## NaLiSn2N2 in Pmn21, orthorhombic
r2SCAN+rVV10 results
theoretical density: 5.00 g cm⁻³
formation energy ΔE_cp relative to the most competing phases: 36 meV atom⁻¹
cohesive energy: 3.46 eV per atom

## K3ScSb2O6 in P-3m1, trigonal, T/K = 300
r2SCAN meta-GGA results
phonon thermal conductivity: 3.1 W/(m K)
lattice thermal conductivity without isotope scattering: 3.1 W/(m K)
phonon thermal conductivity for a grain size of 100 nm: 2.5 W/(m K)
lattice contribution to the thermal diffusivity: 1.6 mm²/s
ρc_v: 2.00 MJ/(m³ K)
heat-capacity-weighted anharmonic linewidth-to-frequency ratio in percent: 3.3

## Cs3NpPu3Te8 in R-3m, rhombohedral
r2SCAN+rVV10 results
average partial charge on cesium by Bader partitioning: 0.77 e
average partial charge on neptunium by Bader partitioning: 1.72 e
average partial charge on plutonium by Bader partitioning: 1.62 e
average partial charge on tellurium by Bader partitioning: -1.11 e

## Zr4In3Al in P4/mmm, tetragonal
r2SCAN meta-GGA results
unscreened free-carrier plasma energy ħω_p: 4.47 eV
minimum unscreened plasma energy over polarizations: 2.57 eV
energy of the lowest plasmon mode: 14.66 eV
total solar absorptance of an opaque surface: 46 %
fraction of daylight transmitted by a 10-nm-thick film: 28 %
energy width ΔE of the hyperbolic window: 0.00 eV

## Tl3NdEr2S6 in C2/m, monoclinic
r2SCAN+rVV10 results
remark: 4f levels left out
energy above the convex hull: 5 meV atom⁻¹
theoretical density: 6.84 g cm⁻³
heat of formation with spin-orbit effects included: -1.680 eV per atom

## BaCaZnP2 in Cmc21, orthorhombic, substitutional praseodymium on the calcium site (Pr_{Ca})
HSE06 hybrid DFT results
remark: 4f levels left out
charge-state transition level (+1/0) referenced to the VBM: 1.18 eV
charge-state transition level (+1/0) under the CBM: 0.02 eV

## dysprosium oxide in Ia-3, cubic, neutral vacant dysprosium site (Va_{Dy}), 24d site (0.28, 0, 0.25), Dy-rich conditions
r2SCAN meta-GGA results
E_f (unrelaxed): 15.81 eV
change in net magnetisation with 4f moments omitted: 1 Bohr magnetons

## MgGe(BO3)2 in R-3, rhombohedral
r2SCAN meta-GGA results
energy above the convex hull: 0.0 meV atom⁻¹
cohesive energy: 5.98 eV per atom
theoretical density: 4.10 g cm⁻³

## EuAu2In4 in Pnma, orthorhombic
r2SCAN meta-GGA results
theoretical density: 10.21 g cm⁻³
formation energy ΔE_cp relative to the most competing phases: -8 meV atom⁻¹
cohesive energy: 3.18 eV per atom
electronic density of states at the Fermi level N(E_F): 0.41 per eV per atom

## SnGe2Si5 in Pm, monoclinic, substitutional gallium on the germanium site (Ga_{Ge}) (next to 3 Si and 1 Sn), on 1 of 8 sublattice sites
r2SCAN+rVV10 results
substitution energy E_sub: 0.40 eV

## alpha-magnesium sulfate
HSE06+BSE results
binding energy E_b of the lowest-energy direct exciton: 1.263 eV
real part of the complex refractive index at 589 nm with excitonic effects: 1.659
observed: refractive index = 1.56 (orthorhombic, at 589 nm, single value)

## AuInCr4S8 in F-43m, cubic
r2SCAN meta-GGA results
compression modulus: 93 GPa

## orthorhombic SrCaGe(100)/orthorhombic SrCaSi(100), fit 2
r2SCAN+rVV10 results
work per unit area to separate the interface into two free surfaces: 1.58 J/m2
minimum interfacial distance: 3.08 angstrom
interface dipole: 0.0615 eV

## Fe6SnSi in P4/mmm
r2SCAN meta-GGA results
magnetic moment: 1.89 Bohr magnetons per atom

## Na4AuCl3 in Pm-3m, cubic
DFT (PBEsol) results
compression modulus: 24 GPa

## CuAu2F8 in P-1
r2SCAN+U+rVV10 results
energy above the convex hull: 15 meV atom⁻¹
theoretical density: 6.98 g cm⁻³
heat of formation with spin-orbit effects included: -1.377 eV per atom

## ZrMn2Al10 in Cmcm, orthorhombic
r2SCAN meta-GGA results
ΔE_f: -0.25 eV per atom

## double perovskite LiLa2TaO6
revPBE0 results
compression modulus: 99 GPa

## HfMn10Si2 in Cmcm, orthorhombic
r2SCAN meta-GGA results
maximum ρλ over the transport axes: 47.2 ×10⁻¹⁶ Ω m²
transport spin polarisation: 4 %

## MnP-type PdSn(1 0 1) surface, Pd-terminated, with PdSn beneath
r2SCAN meta-GGA results
WF: 4.49 eV

## ScNiSi3(1 3 1) surface in Cmmm, orthorhombic, NiSi3-terminated, with 2 Sc beneath
r2SCAN meta-GGA results
WF: 4.40 eV

## Na2AmF6 in P-1, triclinic
r2SCAN meta-GGA results
magnitude of the spin contribution to the americium magnetic moment in the presence of SOC: 4.34 Bohr magnetons
total spin mag. moment incl. SO coupling: 4.82 μB per formula unit

## YMg4S5 in I4/mmm, tetragonal
r2SCAN meta-GGA results
lightness (L*): 39
redness (a*): -3
colour coordinate b*: -12
C*_ab: 12

## γ-Ge3N4 in Fd-3m, Ge on N's site
r2SCAN with HSE06 band edges results
N_unpaired (q = +3): 0.00
N_unpaired (q = 0): 1
N_unpaired (q = -1): 0.00

## IrZnGe2 in Cmcm, orthorhombic
r2SCAN meta-GGA results
450 nm reflectance: 46 %
550 nm reflectance: 50 %
633 nm reflectance: 48 %
650 nm reflectance: 48 %

## α-boron, at 7.5 gigapascals
r2SCAN meta-GGA results
Voigt–Reuss–Hill shear modulus: 224.4 GPa
isotropic Young's modulus in the Voigt–Reuss–Hill (VRH) scheme: 515.1 GPa
elastic modulus C11: 521.1 GPa
elastic modulus C12: 129.0 GPa
elastic modulus C13: 54.84 GPa
observed: B (amorphous) at ambient pressure: Young's modulus = 441 GPa (rods, about 99 wt% boron); B (phase not stated) at ambient pressure: shear modulus = 170 GPa (296 K, fiber)

## La2HfRh3As4 in P-4m2, tetragonal
r2SCAN meta-GGA results
D(E_F): 0.28 per eV per atom

## BeSnAsP in I212121, O on P's site, in the growth that favours it most
r2SCAN with HSE06 band edges results
remark: further charges may be stable
energy of defect formation with the Fermi level at the gap centre: 3.06 eV

## YCrO4F in C2/m, monoclinic
HSE06 hybrid DFT results
computed direct gap E_g^dir: 3.97 eV
bandgap calculated with spin–orbit coupling (SOC): 3.78 eV

## HfInSe2(11-20) surface in R3m, rhombohedral, thickness t = 5.4 Å
DFT (PBEsol) results
E_surf: 0.64 J/m2

## layered hexagonal MgMoN2
HSE06 hybrid DFT results
computed energy gap: 1.35 eV

## FeGeF4 in C2/c, monoclinic
HSE06 hybrid DFT results
largest magnitude of the magnetisation integrated over one Fe-centred atomic sphere: 3.39 Bohr magnetons